1. Li6H4O in Cmcm: r2SCAN meta-GGA electron effective mass along c 0.47 m_0, electron effective mass me* along the a direction 0.70 m_0, electron effective mass along b 2.3 m_0
2. Rb2MnF6 in P63mc: r2SCAN+U conduction-band effective mass parallel to the ab plane 9.3 m_0
3. PmBN2 in R-3c: r2SCAN meta-GGA conduction-band effective mass parallel to the ab plane 0.77 m_0, electron effective mass along c 0.55 m_0
4. K2TlAsCl6 in R3: r2SCAN+rVV10 conduction-band effective mass parallel to the ab plane 0.91 m_0, electron effective mass along c 0.81 m_0